Computed values

With PBEsol+DMFT, we obtain for a (100) surface slab of intermetallic VWRu (ca. 8 Å thick, outermost ruthenium exchanged for osmium) a γ<sub>el</sub> of 8.613 mJ/(mol K²).

Experiment gives Ga (Cmce) a cohesive energy of 272 kJ/mol (sublimation enthalpy at 298 K) and a Sommerfeld coefficient of 0.628 mJ/(mol K²) (low-temperature linear term, rough value). Experiment gives Ga (complex, Cmce) a density of 5.91 g/cm³ (298 K). Calculations on triclinic Ga [P-1] with r2SCAN yield an energy above the hull (EAH) of 88 meV per atom, a cohesive energy per atom of 2.75 eV atom⁻¹, a total density of states (TDOS) at E<sub>F</sub> of 0.34 per eV per atom, a Sommerfeld constant without mass enhancement of 0.80 mJ/(mol K²) and a calculated density of 6.38 g/cc.

Calculations on hexagonal iron nickel antimonide (FeNiSb) [P-62m] with PBEsol+DMFT (remark: not the ground state) yield a γ<sub>el</sub> of 38.55 mJ/(mol K²).

When Si (cubic, Fd-3m) at ambient pressure is measured, the standard entropy is 4.5 cal/(mol K). With PBEsol, we obtain for Si-III (at 2 GPa) (remark: doubtful: the cell may not be fully relaxed) an absolute entropy at 298.15 K of 22.15 J/(mol K).

Calculations on orthorhombic barium niobium oxide (Ba<sub>3</sub>Nb<sub>16</sub>O<sub>23</sub>) [Cmmm] with r2SCAN yield a C<sub>V</sub>,m at 50 K of 113 J/(mol K), a C<sub>V</sub>,m at 100 K of 349 J/(mol K), a C<sub>V</sub>,m at 200 K of 676 J/(mol K), a C<sub>V</sub>,m at 298 K of 836 J/(mol K), a C<sub>V</sub>,m at 600 K of 987 J/(mol K) and a C<sub>V</sub>,m at 1000 K of 1025 J/(mol K).

Calculations on rhombohedral NaBa<sub>3</sub>SbO<sub>6</sub> [R-3c] with r2SCAN yield a C<sub>V</sub>,m at 50 K of 55 J/(mol K), a C<sub>V</sub>,m at 100 K of 122 J/(mol K), a C<sub>V</sub>,m at 200 K of 199 J/(mol K), a C<sub>V</sub>,m at 298 K of 232 J/(mol K), a C<sub>V</sub>,m at 600 K of 262 J/(mol K) and a C<sub>V</sub>,m at 1000 K of 270 J/(mol K).

Calculations on Zr5Sn3P [P63/mcm] with r2SCAN yield an energy above the hull (EAH) of 0.0 meV per atom, a cohesive energy per atom of 5.55 eV atom⁻¹, a total density of states (TDOS) at E<sub>F</sub> of 0.42 per eV per atom, a Sommerfeld constant without mass enhancement of 9.00 mJ/(mol K²), a calculated density of 7.34 g/cc and a formation energy E<sub>f</sub> calculated with spin–orbit coupling (SOC) of -0.926 eV atom⁻¹.

Calculations on orthorhombic europium nickel phosphide (EuNi<sub>2</sub>P<sub>4</sub>) [Fddd] with r2SCAN yield an energy above the hull (EAH) of 0.0 meV per atom, a cohesive energy per atom of 4.34 eV atom⁻¹, a total density of states (TDOS) at E<sub>F</sub> of 0.41 per eV per atom, a Sommerfeld constant without mass enhancement of 6.72 mJ/(mol K²) and a calculated density of 5.72 g/cc.

With r2SCAN, we obtain for cubic intermetallic Li<sub>2</sub>PdAl [F-43m] an energy above the hull (EAH) of 11 meV per atom, a cohesive energy per atom of 3.23 eV atom⁻¹, a total density of states (TDOS) at E<sub>F</sub> of 0.35 per eV per atom, a Sommerfeld constant without mass enhancement of 3.28 mJ/(mol K²) and a calculated density of 4.38 g/cc.

Calculations on cubic Li<sub>3</sub>Bi [Fm-3m] with r2SCAN yield a vibrational entropy at 50 K of 18.0 J/(mol K), a vibrational entropy at 100 K of 44.0 J/(mol K), a vibrational entropy at 200 K of 89.6 J/(mol K), a vibrational entropy at 298 K of 123.6 J/(mol K), a vibrational entropy at 600 K of 189.2 J/(mol K) and a vibrational entropy at 1000 K of 239.2 J/(mol K).

With r2SCAN, we obtain for La2O2(CN2) [P-3m1] a C<sub>V</sub>,m at 50 K of 24.5 J/(mol K), a C<sub>V</sub>,m at 100 K of 66.5 J/(mol K), a C<sub>V</sub>,m at 200 K of 112.0 J/(mol K), a C<sub>V</sub>,m at 298 K of 132.3 J/(mol K), a C<sub>V</sub>,m at 600 K of 155.4 J/(mol K) and a C<sub>V</sub>,m at 1000 K of 165.2 J/(mol K).

With r2SCAN, we obtain for tetragonal magnesium palladium platinum phosphide (Mg<sub>2</sub>Pd<sub>4</sub>Pt<sub>2</sub>P) [I4/mmm] an energy above the hull (EAH) of 40 meV per atom, a cohesive energy per atom of 4.48 eV atom⁻¹, a total density of states (TDOS) at E<sub>F</sub> of 0.40 per eV per atom, a Sommerfeld constant without mass enhancement of 8.46 mJ/(mol K²), a calculated density of 10.32 g/cc and a formation energy E<sub>f</sub> calculated with spin–orbit coupling (SOC) of -0.624 eV atom⁻¹.

Calculations on orthorhombic yttrium tantalum carbide (YTaC<sub>2</sub>) [Pnma] with r2SCAN yield an energy above the hull (EAH) of 33 meV per atom, a cohesive energy per atom of 7.43 eV atom⁻¹, a total density of states (TDOS) at E<sub>F</sub> of 0.24 per eV per atom, a Sommerfeld constant without mass enhancement of 2.28 mJ/(mol K²), a calculated density of 8.79 g/cc and a formation energy E<sub>f</sub> calculated with spin–orbit coupling (SOC) of -0.597 eV atom⁻¹.

Calculations on orthorhombic scandium cobalt iridium boride (ScCoIr<sub>2</sub>B<sub>2</sub>) [Cccm] with PBEsol+DMFT yield a γ<sub>el</sub> of 6.726 mJ/(mol K²).

With r2SCAN, we obtain for trigonal CaPdSeO<sub>6</sub> [P312] a vibrational entropy at 50 K of 7.2 J/(mol K), a vibrational entropy at 100 K of 29.7 J/(mol K), a vibrational entropy at 200 K of 88.2 J/(mol K), a vibrational entropy at 298 K of 144.0 J/(mol K), a vibrational entropy at 600 K of 273.6 J/(mol K) and a vibrational entropy at 1000 K of 381.6 J/(mol K).

With r2SCAN, we obtain for tetragonal intermetallic Sc<sub>4</sub>Rh<sub>3</sub>Al<sub>16</sub> [P4/mmm] an energy above the hull (EAH) of 40 meV per atom, a cohesive energy per atom of 4.56 eV atom⁻¹, a total density of states (TDOS) at E<sub>F</sub> of 0.27 per eV per atom, a Sommerfeld constant without mass enhancement of 14.5 mJ/(mol K²) and a calculated density of 3.90 g/cc.